Computed values

GGA-PBEsol gives LuWAs3 (#167) a cell volume V (hexagonal axes, 30 atoms) of 621.3 Å³.
SevenNet-0 (machine-learned potential) predicts that BaYAlO4 (Imma) has a cell volume V of 425.1 Å³, a number of formula units Z of 4 and a volume per atom of 15.18 Å³.
r²SCAN+rVV10 predicts that Cu2HgBeO5 (#12) has a cell volume V (Z = 4) of 433.8 Å³.
GGA-PBEsol predicts that Ta3Si2 (P4/mbm) has a cell volume V of 154.5 Å³, a number of atoms in the cell of 10 and a volume per atom of 15.45 Å³.
DFT-LDA predicts that SrCaMgAsP (Cmc21) has a cell volume V of 481.3 Å³, a number of atoms in the cell of 20 and a volume per atom of 24.07 Å³.
SevenNet-0 (machine-learned potential) predicts that LaYCo4P4 (#12) has a cell volume V of 293.7 Å³ and a number of formula units Z of 2.
optB88-vdW predicts that ErPO4 (#141) has a cell volume V (Z = 4) of 283.4 Å³.
GGA-PBEsol gives CaCuO2 (Cmcm) a cell volume V of 197.0 Å³, a number of atoms in the cell of 16 and a volume per atom of 12.31 Å³.
r²SCAN+U gives KMoO3 (#221) a cell volume V of 60.65 Å³ and a number of formula units Z of 1.
r2SCAN meta-GGA predicts that In3AlF6 (#148) has a cell volume V (hexagonal axes) of 506.4 Å³, a number of formula units Z of 3 and a volume per atom of 16.88 Å³.
r²SCAN+rVV10 gives LaSeCl (#62) a cell volume V (Z = 4) of 301.0 Å³.
r2SCAN meta-GGA gives TiNiRh2 (P4/mmm) a cell volume V (4 atoms) of 52.56 Å³.
r2SCAN meta-GGA gives Pr2ZnNiO6 (P21/c) a cell volume V of 227.8 Å³ and a number of formula units Z of 2.
r2SCAN meta-GGA predicts that GaAl2BSb4 (#6) has a cell volume V (Z = 1) of 209.7 Å³ and a volume per atom of 26.22 Å³.
r2SCAN meta-GGA predicts that HfPtAg (#129) has a cell volume V of 107.6 Å³ and a number of atoms in the cell of 6.
GGA-PBE predicts that Ni has a cell volume V (4 atoms) of 43.57 Å³.
r²SCAN+rVV10 predicts that V2Mo2O11 (#1) has a cell volume V of 382.5 Å³ and a number of atoms in the cell of 30.
HSE06+D3 predicts that BN (#186) has a cell volume V (8 atoms) of 45.92 Å³ and a volume per atom of 5.740 Å³.
GGA-PBE predicts that KIn2Cl3 (Immm) has a cell volume V (12 atoms) of 400.1 Å³ and a volume per atom of 33.34 Å³.
HSE06 hybrid DFT gives InAsO4 (I41/a) a cell volume V of 261.1 Å³, a number of atoms in the cell of 24 and a volume per atom of 10.88 Å³.
r²SCAN+U gives NaMnVO4 (#62) a cell volume V (28 atoms) of 346.4 Å³.
GGA-PBE gives CaMgF4 (#123) a cell volume V (6 atoms) of 72.93 Å³.
rev-vdW-DF2 predicts that MnS2 (#42) has a cell volume V of 192.7 Å³, a number of formula units Z of 4 and a volume per atom of 16.05 Å³.
SevenNet-0 (machine-learned potential) gives Mn6GeSn (Pm-3) a cell volume V of 102.9 Å³ and a number of formula units Z of 1.